Simulation summary

Task: estimate the r²SCAN result for tetragonal LiDy₂CuO₂Se₂ [P-4m2].
Answer: energy difference between the first and second conduction bands 0.03 eV, valence-band hole effective mass 0.99 m0, mh* (DOS) 2.9 m0 and hole effective density of states (Nv) at 300 K 1.3e+20 per cm³